r2SCAN meta-GGA run on triclinic CaBi(PO₄)Cl₂ [P1̄, triclinic] finished: total spin moment per formula unit = 0.00 μB
r2SCAN meta-GGA run on tetragonal Mo₅CrSi₂ [P4̄m2, tetragonal] finished: total spin moment per formula unit = 0.70 μB
r2SCAN meta-GGA run on Au2AlFeO4 [R-3m] (remark: another spin order may be lower) finished: total spin moment per formula unit = 4.96 μB
r2SCAN meta-GGA run on tetragonal Sr₅Ge₃F [I4/mcm, tetragonal] finished: total spin moment per formula unit = 0.96 μB
r2SCAN meta-GGA run on monoclinic RuSi₄P₄ [Cc, monoclinic] finished: total spin moment per formula unit = 0.00 μB
r2SCAN meta-GGA run on cubic AgInCr₄Se₈ [F4̄3m, cubic] finished: total spin moment per formula unit = 12.00 μB
r2SCAN meta-GGA run on hexagonal InPaF₆ [P6̄, hexagonal] finished: total spin moment per formula unit = 0.00 μB
r2SCAN meta-GGA run on ZrAg3Si [I4mm] finished: total spin moment per formula unit = 0.00 μB
r2SCAN meta-GGA run on cubic NaNiGe [P2₁3, cubic] finished: total spin moment per formula unit = 0.00 μB
PBE+D3 run on monoclinic nickel tungstate [P2/c, monoclinic] (remark: in its own antiferromagnetic order) finished: total spin moment per formula unit = 0.00 μB
r2SCAN+rVV10 run on As4S4 [C2/c] finished: total spin moment per formula unit = 0.00 μB
r2SCAN meta-GGA run on monoclinic MnFe₃Al₂ [C2/m, monoclinic] finished: total spin moment per formula unit = 10.16 μB